DFT results

monoclinic C18H10Cl2N2O4 [P2_1/c] by r2SCAN+rVV10 → nitrogen 2p occupation number per atom 3.5, normalized first moment of the occupied N 2p projected density of states about the VBM -4.45 eV, chlorine 3p occupation number per atom 5.0, normalized first moment of the occupied Cl 3p projected density of states about the VBM -3.38 eV
Pb4Ti2Ta2O13 [Imm2] by r2SCAN meta-GGA → lead 6s occupation number per atom 1.8, normalized first moment of the occupied Pb 6s projected density of states about the VBM -5.48 eV, lead 6p occupation number per atom 0.9, normalized first moment of the occupied Pb 6p projected density of states about the VBM -3.05 eV, titanium 3d occupation number per atom 1.9, normalized first moment of the occupied Ti 3d projected density of states about the VBM -2.89 eV